crystal, symmetry, system, theory, remark, result
huntite CaMg3C4O12, -, calcium vacancy, r2SCAN with HSE06 band edges, further charges may be stable, unpaired electron count at charge -1 1; unpaired electron count at charge -2 0.00
HgBaSe2, Pmc21, "europium dopant on a mercury site, site 2b at 0.5 0.14 0.51", r2SCAN+rVV10 with HSE06 band edges, -, unpaired electron count at charge +1 6; unpaired electron count at charge 0 7
MoMgBa2O6, Fm-3m, fluorine dopant on an oxygen site, r2SCAN with HSE06 band edges, further charges may be stable, unpaired electron count at charge +1 0.00; unpaired electron count at charge 0 1
chalcopyrite AgGaSe2, I-42d, interstitial Se, r2SCAN+rVV10 with HSE06 band edges, -, unpaired electron count at charge +1 1; unpaired electron count at charge 0 0.00